- double perovskite La2MgMnO6: r2SCAN+U net magnetisation per formula unit 0.00 Bohr magnetons
- K2NaTlF6 [Fm-3m, #225]: r2SCAN meta-GGA net moment 0.00 μB/formula unit